Calculated properties

r2SCAN+U+rVV10 run on CuN4H12I4 [C2/m] finished: Cu-site μ_spin magnitude (incl. SOC) = 0.67 Bohr magnetons, total ms (with SOC) = 1.00 μB per formula unit
r2SCAN+rVV10 run on RbLiPu2Se4 [Cmcm] finished: Pu-site μ_spin magnitude (incl. SOC) = 4.64 Bohr magnetons
r2SCAN run on CoGaSn [C2/m] finished: Co-site μ_spin magnitude (incl. SOC) = 0.91 Bohr magnetons
r2SCAN run on CoNi2Pt3 [Cmmm] finished: Co-site μ_spin magnitude (incl. SOC) = 2.19 Bohr magnetons, Ni-site μ_spin magnitude (incl. SOC) = 0.94 Bohr magnetons, Pt-site μ_spin magnitude (incl. SOC) = 0.37 Bohr magnetons, total ms (with SOC) = 4.90 μB per formula unit
r2SCAN run on Li2Y2NpS6 [C2/m] finished: Np-site μ_spin magnitude (incl. SOC) = 2.76 Bohr magnetons
r2SCAN+rVV10 run on GdCI [C2/m] finished: Gd-site μ_spin magnitude (incl. SOC) = 6.90 Bohr magnetons
r2SCAN run on RhPt2Cu [P4/mmm] finished: Rh-site μ_spin magnitude (incl. SOC) = 1.02 Bohr magnetons, Pt-site μ_spin magnitude (incl. SOC) = 0.32 Bohr magnetons, total ms (with SOC) = 1.67 μB per formula unit
r2SCAN+rVV10 run on Gd2GeAt2 [P-3m1] finished: Gd-site μ_spin magnitude (incl. SOC) = 7.04 Bohr magnetons
r2SCAN+U run on RbPuBrCl3 [C2/m] finished: Pu-site μ_spin magnitude (incl. SOC) = 4.54 Bohr magnetons, total ms (with SOC) = 4.85 μB per formula unit
r2SCAN+U run on SrLaNiTaO6 [F-43m] finished: Ni-site μ_spin magnitude (incl. SOC) = 1.69 Bohr magnetons
r2SCAN+rVV10 run on ScCrTe4 [Imma] finished: Cr-site μ_spin magnitude (incl. SOC) = 3.05 Bohr magnetons
r2SCAN+U+rVV10 run on CsTlMn2Br6 [C2/c] finished: Mn-site μ_spin magnitude (incl. SOC) = 4.39 Bohr magnetons
r2SCAN run on Sr2AmSbO6 [P2_1/c] finished: Am-site μ_spin magnitude (incl. SOC) = 5.17 Bohr magnetons, total ms (with SOC) = 5.84 μB per formula unit
r2SCAN+U run on Li2CdUCl8 [P2/m] finished: U-site μ_spin magnitude (incl. SOC) = 1.76 Bohr magnetons, total ms (with SOC) = 1.90 μB per formula unit
r2SCAN+U run on BiFe2CmO6 [Pmc2_1] finished: Fe-site μ_spin magnitude (incl. SOC) = 3.93 Bohr magnetons, Cm spin moment magnitude (with SOC) = 6.20 Bohr magnetons
r2SCAN+rVV10 run on Cs3Ac2NpS6 [C2/m] finished: Np-site μ_spin magnitude (incl. SOC) = 3.53 Bohr magnetons
r2SCAN+rVV10 run on Rb2LaPuTe4 [P2/m] finished: Pu-site μ_spin magnitude (incl. SOC) = 4.80 Bohr magnetons, total ms (with SOC) = 4.87 μB per formula unit
r2SCAN run on Li2Cu2NpS4 [C2/m] finished: Np-site μ_spin magnitude (incl. SOC) = 2.79 Bohr magnetons
r2SCAN run on VWPt6 [P-6m2] finished: V-site μ_spin magnitude (incl. SOC) = 1.49 Bohr magnetons
r2SCAN run on TaMnNi4 [F-43m] finished: Ta-site μ_spin magnitude (incl. SOC) = 0.22 Bohr magnetons, Mn-site μ_spin magnitude (incl. SOC) = 3.74 Bohr magnetons, Ni-site μ_spin magnitude (incl. SOC) = 0.34 Bohr magnetons, total ms (with SOC) = 4.49 μB per formula unit
r2SCAN+U+rVV10 run on Cs3Mo2I9 [P63/mmc] finished: Mo-site μ_spin magnitude (incl. SOC) = 2.48 Bohr magnetons
r2SCAN run on Sc2AuSn [I4/mmm] finished: Sc-site μ_spin magnitude (incl. SOC) = 0.22 Bohr magnetons
r2SCAN+U run on Li4CoHfO6 [C2] finished: Co-site μ_spin magnitude (incl. SOC) = 1.06 Bohr magnetons
r2SCAN run on Na2AgHgF8 [P-1] finished: Hg-site μ_spin magnitude (incl. SOC) = 0.33 Bohr magnetons, total ms (with SOC) = 0.98 μB per formula unit